Within PBEsol, tetragonal Co₇Cr in No. 123 (+3% (001) biaxial strain) (remark: doubtful) is found to have an electronic DOS in a window of about ±0.2 eV centered on the Fermi energy of 1.196 states/eV per atom, a spin polarisation of the electronic states near the Fermi level of -62.25 %, a max. atomic spin moment m_s of 1.734 Bohr magnetons, a strain energy of 15.48 meV atom⁻¹ and an average in-plane stress (tensile positive) of 7.564 GPa. orthorhombic TiSiC₂ in No. 25 (at the lattice parameters of PbSiC₂) was studied in rev-vdW-DF2, where its electronic DOS in a window of about ±0.2 eV centered on the Fermi energy equals 0.672 states/eV per atom.